Computed values

Q: What does BEEF-vdW give for the (100) surface plane of InGa₃Al₂P₆ (C2) (5.9-Å-thick slab)?
A: The surface ionization potential (IP) is 5.8 eV.

Q: What does HSE06 give for the (001) surface plane of Cu₂MgSiTeSe₃ (Cm) (outermost layer a half layer of Cu, subsurface TeSe, from the bulk band edges)?
A: The surface ionization potential (IP) is 5.2 eV.

Task: estimate the r²SCAN result for the (110) surface plane of Ca₅As₄P₄ (C2/m) (outermost layer a half layer of Ca, subsurface As, from the bulk band edges).
Answer: surface ionization potential (IP) 3.5 eV

Q: What does r2SCAN+rVV10 give for the (001) surface plane of C₁₂H₁₂CdN₁₂ (P1̄) (outermost layer H (out of CH), subsurface N, C, H, C, NH, H, C, NH, C, H, H, C, NH, C, H, NH, C, H, C, N, N, CH and C, from the bulk band edges)?
A: The surface ionization potential (IP) is 6.3 eV.

Q: What does AM05 give for the (010) surface plane of RuBiSb (P2₁/c) (6.8-Å-thick slab)?
A: The surface ionization potential (IP) is 4.3 eV.

Task: estimate the r²SCAN result for the (112) surface of RuP4 (P41212).
Answer: surface ionization potential (IP) 5.2 eV

Q: What does r²SCAN give for the (110) surface plane of Bi₂O₂S (Pnnm) (outermost layer Bi, subsurface O, from the bulk band edges)?
A: The surface ionization potential (IP) is 4.7 eV.

Q: What does r²SCAN give for the (100) surface plane of BeAlB₃O₇ (C222₁)?
A: The surface ionization potential (IP) is 8.0 eV.